[r²SCAN] CaFe2O4-type Gd2BaO4: mean on site force constant (Ba) = 112 N/m, mean on site force constant (Gd) = 214 N/m, mean on site force constant (O) = 121 N/m
[r²SCAN] SnZrSr2O6 (P21/c, #14): mean on site force constant (Sr) = 105 N/m, mean on site force constant (Zr) = 375 N/m, mean on site force constant (Sn) = 435 N/m, mean on site force constant (O) = 180 N/m
[r²SCAN+rVV10] alpha-Li2Te2O5: mean on site force constant (Li) = 66 N/m, mean on site force constant (Te) = 451 N/m, mean on site force constant (O) = 203 N/m
[r²SCAN] IrMgSr3O6 (R-3c, #167): mean on site force constant (Sr) = 119 N/m, mean on site force constant (Mg) = 128 N/m, mean on site force constant (Ir) = 649 N/m, mean on site force constant (O) = 163 N/m
[r²SCAN] Y3Ga5O12 (Ia-3d): mean on site force constant (Y) = 217 N/m, mean on site force constant (Ga) = 335 N/m, mean on site force constant (O) = 223 N/m
[r²SCAN] CdCu2 Laves phase (P63/mmc, #194): mean on site force constant (Cu) = 100 N/m, mean on site force constant (Cd) = 69 N/m
[r²SCAN] V5TlS8 (Cm, #8): mean on site force constant (Tl) = 19 N/m, mean on site force constant (V) = 161 N/m, mean on site force constant (S) = 141 N/m
[r²SCAN+rVV10] In2BiSe4 (P4/nnc, #126): mean on site force constant (Bi) = 83 N/m, mean on site force constant (In) = 140 N/m, mean on site force constant (Se) = 103 N/m
[r²SCAN] MgB12C2 (C2/c): mean on site force constant (Mg) = 125 N/m, mean on site force constant (B) = 381 N/m, mean on site force constant (C) = 441 N/m
[r²SCAN] Sn2CaBa3 (Ibam, #72): mean on site force constant (Ba) = 42 N/m, mean on site force constant (Ca) = 54 N/m, mean on site force constant (Sn) = 55 N/m
[r²SCAN+rVV10] CsVS2 (C2/c): mean on site force constant (Cs) = 28 N/m, mean on site force constant (V) = 312 N/m, mean on site force constant (S) = 147 N/m
[r²SCAN] Ga12FeU4 (Im-3m, #229): mean on site force constant (U) = 184 N/m, mean on site force constant (Fe) = 148 N/m, mean on site force constant (Ga) = 91 N/m
[r²SCAN] Cs4Mg3H10 (Cmce): mean on site force constant (Cs) = 33 N/m, mean on site force constant (Mg) = 113 N/m, mean on site force constant (H) = 43 N/m
[r²SCAN+U+rVV10] Fe(N2H5)2(SO4)2 (P-1): mean on site force constant (Fe) = 166 N/m, mean on site force constant (N) = 896 N/m, mean on site force constant (H) = 265 N/m, mean on site force constant (S) = 1215 N/m, mean on site force constant (O) = 350 N/m
[r²SCAN] VSrTeO6 (P-31c, #163): mean on site force constant (Sr) = 88 N/m, mean on site force constant (V) = 381 N/m, mean on site force constant (Te) = 706 N/m, mean on site force constant (O) = 222 N/m
[r²SCAN] ZnCu2O4 (I41/amd, #141): mean on site force constant (Cu) = 429 N/m, mean on site force constant (Zn) = 157 N/m, mean on site force constant (O) = 237 N/m
[r²SCAN] chalcopyrite AlGaAs2: mean on site force constant (Ga) = 150 N/m, mean on site force constant (Al) = 162 N/m, mean on site force constant (As) = 179 N/m
[r²SCAN] monoclinic SnLi2O3 (C2/c, #15): mean on site force constant (Li) = 43 N/m, mean on site force constant (Sn) = 470 N/m, mean on site force constant (O) = 191 N/m
[r²SCAN+rVV10] Pb3O4BF (Pbcm, #57): mean on site force constant (Pb) = 135 N/m, mean on site force constant (B) = 585 N/m, mean on site force constant (O) = 250 N/m, mean on site force constant (F) = 28 N/m
[r²SCAN+rVV10] C2H4O2N2 (P21/c, #14): mean on site force constant (C) = 929 N/m, mean on site force constant (H) = 223 N/m, mean on site force constant (O) = 436 N/m, mean on site force constant (N) = 832 N/m
[r²SCAN] Cu2GeSe3 (Cc): mean on site force constant (Cu) = 67 N/m, mean on site force constant (Ge) = 169 N/m, mean on site force constant (Se) = 133 N/m
[r²SCAN+rVV10] SnSe3 (P21/m, #11): mean on site force constant (Sn) = 69 N/m, mean on site force constant (Se) = 101 N/m
[r²SCAN] RhBiO3 (Pnma, #62): mean on site force constant (Bi) = 164 N/m, mean on site force constant (Rh) = 406 N/m, mean on site force constant (O) = 164 N/m
[r²SCAN] thiospinel Cr4FeCuS8: mean on site force constant (Cu) = 77 N/m, mean on site force constant (Fe) = 162 N/m, mean on site force constant (Cr) = 183 N/m, mean on site force constant (S) = 152 N/m
[r²SCAN] PdZnMgO4 (Imma, #74): mean on site force constant (Mg) = 205 N/m, mean on site force constant (Zn) = 161 N/m, mean on site force constant (Pd) = 602 N/m, mean on site force constant (O) = 233 N/m
[r²SCAN] Cr23C6-type Al3Co20B6: mean on site force constant (Co) = 199 N/m, mean on site force constant (Al) = 130 N/m, mean on site force constant (B) = 171 N/m
[r²SCAN] CuYSe2 (P3m1, #156): mean on site force constant (Y) = 119 N/m, mean on site force constant (Cu) = 51 N/m, mean on site force constant (Se) = 115 N/m
[r²SCAN] Ba2GeO4 (P21/c, #14): mean on site force constant (Ba) = 98 N/m, mean on site force constant (Ge) = 589 N/m, mean on site force constant (O) = 189 N/m
[r²SCAN] La2ScInO6 (P21/c): mean on site force constant (La) = 181 N/m, mean on site force constant (Sc) = 262 N/m, mean on site force constant (In) = 280 N/m, mean on site force constant (O) = 150 N/m
[r²SCAN] YCuS2 (P2/m): mean on site force constant (Y) = 141 N/m, mean on site force constant (Cu) = 52 N/m, mean on site force constant (S) = 124 N/m
[r²SCAN] Sr3GeO5 (P4/ncc): mean on site force constant (Sr) = 118 N/m, mean on site force constant (Ge) = 608 N/m, mean on site force constant (O) = 185 N/m
[r²SCAN] InPdF6 (P-1, #2): mean on site force constant (Pd) = 486 N/m, mean on site force constant (In) = 314 N/m, mean on site force constant (F) = 124 N/m